Calculated properties

* As2 S4 Sr1 (No. 1): diffusion Monte Carlo on cohesion (with LDA's fixed nodes) cohesive energy E_coh from diffusion quantum Monte Carlo 3.50 eV/atom
* KAlSiSe4 (I222): diffusion Monte Carlo on cohesion (with LDA's fixed nodes) cohesive energy E_coh from diffusion quantum Monte Carlo 3.88 eV/atom